First-principles data

CuAlI2Cl2 (C2)
functional: r²SCAN+rVV10
field gradient Vzz (Cu): 1.05 ×10²¹ V/m²
field gradient's asymmetry (Cu): 0.86
quadrupole coupling size (Cu): 5.56 MHz
highest NQR line (Cu): 3.10 MHz
field gradient Vzz (Al): -0.52 ×10²¹ V/m²
field gradient's asymmetry (Al): 0.04

CHfNNb (R3m)
functional: DFT (r2SCAN)
field gradient Vzz (Hf): 3.76 ×10²¹ V/m²
field gradient's asymmetry (Hf): 0.00
quadrupole coupling size (Hf): 306 MHz
highest NQR line (Hf): 65.6 MHz
field gradient Vzz (Nb): -1.53 ×10²¹ V/m²
field gradient's asymmetry (Nb): 0.00

Ge<sub>2</sub>PdPt (Pmc2<sub>1</sub>)
functional: DFT (r2SCAN)
field gradient Vzz (Pd): 3.09 ×10²¹ V/m²
field gradient's asymmetry (Pd): 0.54
quadrupole coupling size (Pd): 49.4 MHz
highest NQR line (Pd): 14.1 MHz

HfZrAl (P63/mmc)
functional: DFT (r2SCAN)
field gradient Vzz (Hf): 12.1 ×10²¹ V/m²
field gradient's asymmetry (Hf): 0.00
quadrupole coupling size (Hf): 984 MHz
highest NQR line (Hf): 211 MHz
field gradient Vzz (Zr): 3.03 ×10²¹ V/m²
field gradient's asymmetry (Zr): 0.00

Ba4SeS3 (P2/m)
functional: r²SCAN+rVV10
field gradient Vzz (Se): -1.64 ×10²¹ V/m²
field gradient's asymmetry (Se): 0.32

SrPbSn2Cl8 (P-1)
functional: r²SCAN+rVV10
field gradient Vzz (Sn): -8.58 ×10²¹ V/m²
field gradient's asymmetry (Sn): 0.34

Sc3Bi2As (Fddd)
functional: r²SCAN+rVV10
field gradient Vzz (As): 0.95 ×10²¹ V/m²
field gradient's asymmetry (As): 0.61
quadrupole coupling size (As): 7.15 MHz
highest NQR line (As): 3.79 MHz

PbRb<sub>2</sub>Sb<sub>2</sub> (C2/m)
functional: r²SCAN+rVV10
field gradient Vzz (Pb): 14.8 ×10²¹ V/m²
field gradient's asymmetry (Pb): 0.78

LaSr<sub>5</sub>Zn<sub>6</sub> (Cmmm)
functional: DFT (r2SCAN)
field gradient Vzz (La): 1.54 ×10²¹ V/m²
field gradient's asymmetry (La): 0.06
quadrupole coupling size (La): 7.69 MHz
highest NQR line (La): 1.65 MHz

LaMg2Pd9 (P4/mmm)
functional: DFT (r2SCAN)
field gradient Vzz (La): -3.62 ×10²¹ V/m²
field gradient's asymmetry (La): 0.00
quadrupole coupling size (La): 18.0 MHz
highest NQR line (La): 3.86 MHz
field gradient Vzz (Mg): -0.16 ×10²¹ V/m²
field gradient's asymmetry (Mg): 0.00

Ir<sub>2</sub>SiZn (P4/mmm)
functional: DFT (r2SCAN)
field gradient Vzz (Zn): -0.21 ×10²¹ V/m²
field gradient's asymmetry (Zn): 0.00
quadrupole coupling size (Zn): 0.606 MHz
highest NQR line (Zn): 0.182 MHz
field gradient's asymmetry (Si): 0.00

Pd<sub>6</sub>Si<sub>4</sub>Zr (P-6m2)
functional: DFT (r2SCAN)
field gradient Vzz (Zr): -6.20 ×10²¹ V/m²
field gradient's asymmetry (Zr): 0.00
quadrupole coupling size (Zr): 26.4 MHz
highest NQR line (Zr): 7.92 MHz

MnSTe (F-43m)
functional: DFT (r2SCAN)
field gradient Vzz (Mn): -1.32 ×10²¹ V/m²
field gradient's asymmetry (Mn): 0.71
quadrupole coupling size (Mn): 10.5 MHz
highest NQR line (Mn): 2.92 MHz
field gradient Vzz (Te): 5.44 ×10²¹ V/m²
field gradient's asymmetry (Te): 0.02

GaGeY (Cc)
functional: DFT (r2SCAN)
field gradient Vzz (Y): 1.11 ×10²¹ V/m²
field gradient's asymmetry (Y): 0.39
field gradient Vzz (Ga): -2.35 ×10²¹ V/m²
field gradient's asymmetry (Ga): 0.41
quadrupole coupling size (Ga): 9.72 MHz
highest NQR line (Ga): 5.00 MHz

C<sub>4</sub>H<sub>8</sub>CuN<sub>2</sub>O<sub>6</sub> (P2<sub>1</sub>/c)
functional: r²SCAN+U+rVV10
field gradient Vzz (N): -5.16 ×10²¹ V/m²
field gradient's asymmetry (N): 0.34
quadrupole coupling size (N): 2.55 MHz
highest NQR line (N): 2.13 MHz
field gradient Vzz (Cu): -20.2 ×10²¹ V/m²
field gradient's asymmetry (Cu): 0.20

F<sub>6</sub>PbRbSc (Imma)
functional: DFT (r2SCAN)
field gradient Vzz (Sc): 4.76 ×10²¹ V/m²
field gradient's asymmetry (Sc): 0.18
quadrupole coupling size (Sc): 25.3 MHz
highest NQR line (Sc): 5.40 MHz